DFT results

Formula & Symmetry & System & Theory & Electron work function [eV] \\
\hline
Fe$_6$Ga$_5$ & C2/m & (110) surface, a half-occupied layer of Fe termination above FeGa & DFT (r2SCAN) & 4.27 \\